Calculated properties

r2SCAN gives LaScPt2Si2 (P-3m1) a permittivity at 633 nm (ε1) of 3.1 and a permittivity at 633 nm (ε2) of 13.
SOGGA11 gives trigonal Bi₂O₂S (P3̄m1) (+2% biaxial (0001) strain at constant perpendicular cell length) a lowest optical phonon at the zone centre (negative if imaginary) of 60.32 cm⁻¹.
PBEsol predicts that rhombohedral NbRbO₃ (R3m) (at the lattice parameters of KNbO₃) has a mean distance to the nearest neighbour of 2.078 Å and a mean distance from the Rb site to its 12 nearest neighbours of 2.831 Å.
PBEsol gives hexagonal Ag₂Nb (P6/mmm) (remark: doubtful) an elastic constant C33 of 388.4 GPa.
HSE06 predicts that Ca4SiN4 (P-1) has a calculated least direct gap of 2.77 eV and a calculated band gap with spin-orbit coupling of 2.69 eV.
PBEsol predicts that orthorhombic InGaAsSb (Pmm2) has a formation energy of -0.1 eV per atom.
r2SCAN+rVV10 gives Rh(111) bonded to CaWO₄(001) a spacing of 1.97 Å.
r2SCAN gives tetragonal AuNiTi (I4mm) a nearest neighbours (Ti–Ni) of 2.56 Å and a nearest neighbours (Ti–Au) of 2.68 Å.
r2SCAN predicts that orthorhombic GaCu₂CaSi (Imm2) has a mean interband ε2 from 800 to 2500 nm of 18.
LAK gives monoclinic YLiI₄ (P2/m) a calculated band gap of 2.7 eV.
optB88-vdW predicts that the point defect As_S (site 3 of 4) in orthorhombic VMoW₂S₈ (Imm2) (on 1 of 16 sublattice sites) has a substitution energy of 2.4 eV.
r2SCAN+D3(BJ) predicts that monoclinic C₈H₇Cl₄N₂O₂ (P2₁/m) (pressure: 4.5 GPa) has a density of states within about 0.4 eV of the Fermi level of 0.036 states/eV per atom.
r2SCAN predicts that orthorhombic IrRuNi (Ama2) has a colour CIELAB (L*) of 87, a colour CIELAB (a*) of 2, a colour CIELAB (b*) of 1 and a colour CIELAB (C*) of 2.
MACE-MPA-0 (machine-learned potential) predicts that Mn3RuIn4Sn4 (P4) has a formation energy of 0.0 eV per atom.
LDA predicts that tetragonal Ni₂ZrAs₂ (I4/mmm) has a volume of 14 Å³ per atom.
DD-PBE0 predicts that trigonal Al₅InP₂As₄ (P3m1) (-1.5% biaxial (0001) strain at constant perpendicular cell length) has a calculated smallest direct gap of 1.898 eV and a median energy of the optical transitions of 5.101 eV.